1. BaSr2S3 (C2/m): revPBE0 (remark: doubtful: it includes the strain energy of another functional's geometry) energy difference ΔE with respect to the Immm ordered configuration -2.738 meV atom⁻¹